Calculated properties

r2SCAN gives VPd6Au3 (space group P21/m) a N(EF) of 0.64 per eV per atom.
r2SCAN predicts that hexagonal ScPd6Si4 (space group P-6m2, #187) has a N(EF) of 0.36 per eV per atom.